First-principles data

According to r2SCAN, monoclinic As1 O3 Sc1 (C2/c) has an rms atomic displacement of scandium per Cartesian direction at 298 K of 0.078 Å, an rms atomic displacement of arsenic per Cartesian direction at 298 K of 0.079 Å and an rms atomic displacement of oxygen per Cartesian direction at 298 K of 0.089 Å.

According to r2SCAN+rVV10, triclinic Nb2 Se9 (P-1) has an rms atomic displacement of niobium per Cartesian direction at 298 K of 0.107 Å and an rms atomic displacement of selenium per Cartesian direction at 298 K of 0.134 Å.

At the r2SCAN level, low clinoenstatite magnesium metasilicate shows an rms atomic displacement of magnesium per Cartesian direction at 298 K of 0.074 Å, an rms atomic displacement of silicon per Cartesian direction at 298 K of 0.059 Å and an rms atomic displacement of oxygen per Cartesian direction at 298 K of 0.074 Å.

At the r2SCAN level, cubic ordered Ga0.875Al0.125P (F-43m) shows an rms atomic displacement of gallium per Cartesian direction at 298 K of 0.083 Å, an rms atomic displacement of aluminum per Cartesian direction at 298 K of 0.083 Å and an rms atomic displacement of phosphorus per Cartesian direction at 298 K of 0.079 Å.

At the r2SCAN level, monoclinic B4 Cu1 O10 Y2 (P2_1/c) shows an rms atomic displacement of yttrium per Cartesian direction at 298 K of 0.059 Å, an rms atomic displacement of copper per Cartesian direction at 298 K of 0.067 Å, an rms atomic displacement of boron per Cartesian direction at 298 K of 0.060 Å and an rms atomic displacement of oxygen per Cartesian direction at 298 K of 0.066 Å.

At the r2SCAN level, M'-erbium tantalate shows an rms atomic displacement of erbium per Cartesian direction at 298 K of 0.062 Å, an rms atomic displacement of tantalum per Cartesian direction at 298 K of 0.055 Å and an rms atomic displacement of oxygen per Cartesian direction at 298 K of 0.075 Å.

According to r2SCAN, NaAuF4 (I4/mcm) has an rms atomic displacement of sodium per Cartesian direction at 298 K of 0.132 Å, an rms atomic displacement of gold per Cartesian direction at 298 K of 0.098 Å and an rms atomic displacement of fluorine per Cartesian direction at 298 K of 0.130 Å.

According to r2SCAN, K4Be3O5 (C2/c) has an rms atomic displacement of potassium per Cartesian direction at 298 K of 0.133 Å, an rms atomic displacement of beryllium per Cartesian direction at 298 K of 0.101 Å and an rms atomic displacement of oxygen per Cartesian direction at 298 K of 0.126 Å.

According to r2SCAN, tetragonal Fe8 N1 (I4/mmm) has an rms atomic displacement of iron per Cartesian direction at 298 K of 0.065 Å and an rms atomic displacement of nitrogen per Cartesian direction at 298 K of 0.067 Å.

According to r2SCAN, monoclinic Ba2 O2 Ru1 Se2 (C2/m) has an rms atomic displacement of barium per Cartesian direction at 298 K of 0.094 Å, an rms atomic displacement of ruthenium per Cartesian direction at 298 K of 0.077 Å, an rms atomic displacement of oxygen per Cartesian direction at 298 K of 0.095 Å and an rms atomic displacement of selenium per Cartesian direction at 298 K of 0.090 Å.

At the r2SCAN level, orthorhombic Al1 Mg1 S4 Y1 (Imma) shows an rms atomic displacement of yttrium per Cartesian direction at 298 K of 0.092 Å, an rms atomic displacement of magnesium per Cartesian direction at 298 K of 0.109 Å, an rms atomic displacement of aluminum per Cartesian direction at 298 K of 0.086 Å and an rms atomic displacement of sulfur per Cartesian direction at 298 K of 0.091 Å.

According to r2SCAN, cubic O12 Sb5 Y3 (I-43m) has an rms atomic displacement of yttrium per Cartesian direction at 298 K of 0.080 Å, an rms atomic displacement of antimony per Cartesian direction at 298 K of 0.077 Å and an rms atomic displacement of oxygen per Cartesian direction at 298 K of 0.093 Å.

According to r2SCAN+rVV10, rhombohedral Ba4 Hf1 S6 (R-3c) has an rms atomic displacement of barium per Cartesian direction at 298 K of 0.102 Å, an rms atomic displacement of hafnium per Cartesian direction at 298 K of 0.083 Å and an rms atomic displacement of sulfur per Cartesian direction at 298 K of 0.098 Å.